Computed values

MgZnTeSe (Pca21, no. 29) by r²SCAN -> conventional cell volume 441.3 Å³, number of formula units Z 4